{"compound": "trigonal TlNiInF₆", "space_group": "P312", "method": "r2SCAN+U", "In 5s orbital occupancy per atom": 0.4, "occupied In 5s band center relative to the valence band maximum [eV]": -5.63, "In 5p orbital occupancy per atom": 0.5, "occupied In 5p band center relative to the valence band maximum [eV]": -3.99, "F 2p orbital occupancy per atom": 5.6, "occupied F 2p band center relative to the valence band maximum [eV]": -3.18}
{"compound": "orthorhombic Y₂NiPt₂", "space_group": "Immm", "method": "r²SCAN", "imaginary part of the dielectric constant due to interband transitions at 3 eV": 9.9, "imaginary part of the dielectric constant due to interband transitions at 5 eV": 8.0}
{"compound": "MoRh3Zn2", "space_group": "P4/mmm", "method": "r²SCAN", "density of states at the Fermi level [per eV per atom]": 0.60}
{"compound": "orthorhombic CsBiHgTe₃", "space_group": "Cmcm", "method": "HSE06", "calculated min. direct gap [eV]": 1.16, "bandgap calculated with spin–orbit coupling (SOC) [eV]": 0.44, "calculated minimum direct band gap with spin-orbit coupling [eV]": 0.55}
{"compound": "monoclinic NaMoSiO₅", "space_group": "C2/c", "method": "r2SCAN+U", "average volume per atom [Å^3/atom]": 11.9}
{"compound": "tetragonal Ba₂ThF₈", "space_group": "I4/mmm", "method": "r2SCAN+SOC", "VB spin splitting [meV]": 0.00, "valence-band spin-splitting constant [eV Å]": 0.00, "conduction-electron spin splitting [meV]": 0.00, "conduction-band spin-splitting coefficient α [eV Å]": 0.00}
{"compound": "hexagonal Zr₅AgSn₃", "space_group": "P6₃/mcm", "method": "r²SCAN", "maximum phonon wavenumber [cm⁻¹]": 237, "average phonon frequency [cm⁻¹]": 136, "Debye temperature Θ_D based on the mean phonon frequency ⟨ω⟩ [K]": 261, "widest gap in the phonon density of states [cm⁻¹]": 0, "energy of zero-point lattice vibrations [meV/atom]": 25.3, "mass-specific isochoric heat capacity at 298 K [J/g·K]": 0.234}
{"compound": "tetragonal ZrNbSn", "space_group": "I4/mmm", "method": "r²SCAN", "incompressibility [GPa]": 131}
{"compound": "La2Zn5Si", "space_group": "Cmcm", "method": "r²SCAN", "electric field gradient V_zz at Si [×10²¹ V/m²]": -1.61, "EFG asymmetry parameter η at the Si site": 0.13}
{"compound": "hexagonal silicon nitride (Si₃N₄)", "space_group": "P6₃/m", "system": "Asᵢ migration, β-phase, q=-1", "method": "HSE06", "migration energy (E_m) parallel to [0 0 1] [eV]": 0.36}
{"compound": "monoclinic Ca₈Rh₂Ge", "space_group": "Cm", "method": "r²SCAN", "average volume of calcium atoms by Bader partitioning [Å^3]": 18.8, "average volume of rhodium atoms by Bader partitioning [Å^3]": 59.3, "average volume of germanium atoms by Bader partitioning [Å^3]": 56.9}
{"compound": "tetragonal BaLa₂Se₄", "space_group": "I4̄2d", "method": "r2SCAN+rVV10", "mean onsite force constant of the barium atoms [N/m]": 94, "mean onsite force constant of the lanthanum atoms [N/m]": 94, "mean onsite force constant of the selenium atoms [N/m]": 82}
{"compound": "orthorhombic K₂Fe₂O(AsO₄)₂", "space_group": "Pnma", "method": "r2SCAN+U and HSE06", "high-frequency dielectric constant": 3.13, "vibrational part of the static dielectric constant": 7.58, "refr. index": 1.77, "refractive index anisotropy (Δn)": 0.150, "reflectivity below the band gap": 0.077, "electronic dipole polarizability [Å³ per formula unit]": 21.9}
{"compound": "sulvanite copper niobium sulfide", "space_group": "P4̄3m", "system": "temperature: 600 K", "method": "r²SCAN", "ω at 50% κ_ph accumulation (100 nm grains) [cm⁻¹]": 52, "ω at 90% κ_ph accumulation (100 nm grains) [cm⁻¹]": 94}
{"compound": "NaCl-type magnesium telluride", "method": "r2SCAN and r2SCAN+rVV10", "maximum polar-mode LO frequency ω_LO [cm⁻¹]": 258, "expt.": "MgTe (phase not stated): zone-centre LO phonon 292 cm⁻¹ (300 K, Raman spectroscopy)"}
{"compound": "orthorhombic In₂GaP₂As", "space_group": "Immm", "system": "external pressure of 15 GPa", "method": "PET-OMat-S (machine-learned potential)", "average volume per atom [Å^3/atom]": 17.7}